Calculated properties

At the HSEsol level, NaGaSiS4 (I-4) shows a unit cell volume (Z = 2) of 331.4 Å³ and a volume per atom of 23.67 Å³.

According to rev-vdW-DF2, ScI3 (P-31m) has a conventional cell volume (8 atoms) of 305.1 Å³.

At the r2SCAN level, ScNi2Al (Fm-3m) shows a cell volume V of 216.8 Å³ and a number of formula units Z of 4.

According to r2SCAN, LuB12 (Fm-3m) has a cell volume (52 atoms) of 412.4 Å³ and a volume per atom of 7.930 Å³.

At the r2SCAN level, GaAlNAs (Pmm2) shows a unit cell volume of 64.16 Å³, a number of formula units Z of 1 and a volume per atom of 16.04 Å³.

According to rVV10, MgBe3C8 (Immm) has a conventional cell volume of 256.0 Å³ and a number of atoms in the cell of 24.

At the PBEsol level, Li15Mg9Pd11AgSn12 (P3m1) shows a volume of the unit cell of 791.5 Å³ and a number of atoms in the cell of 48.

At the r2SCAN level, AgTe3 (Im-3m) shows a conventional cell volume of 228.5 Å³ and a number of atoms in the cell of 8.

According to PBE+U, Cs2Cr2V2O9 (P1) has a unit cell volume of 313.8 Å³, a number of atoms in the cell of 15 and a volume per atom of 20.92 Å³.

According to PBEsol, TaNb3Ni2 (Fmm2) has a unit-cell volume of 365.8 Å³ and a number of atoms in the cell of 24.

According to r2SCAN, Ca4InO5 (I4/m) has a unit-cell volume of 280.6 Å³, a number of atoms in the cell of 20 and a volume per atom of 14.03 Å³.

At the PBEsol level, MoPt2-type CrNi2 shows a conventional cell volume (6 atoms) of 63.18 Å³ and a volume per atom of 10.53 Å³.

According to r²SCAN+rVV10, AgCuZnGaS4 (I-4) has a unit cell volume of 313.6 Å³ and a number of formula units Z of 2.

According to r²SCAN+D3(BJ)-ATM, W3S5Se (P3m1) has a unit cell volume of 167.4 Å³ and a number of atoms in the cell of 9.

At the MEAM (force field) level, NiMn (Amm2) shows a cell volume of 46.92 Å³ and a number of formula units Z of 2.

At the r²SCAN+rVV10 level, RbK4Cl5 (P4/m) shows a unit cell volume of 267.1 Å³, a number of formula units Z of 1 and a volume per atom of 26.71 Å³.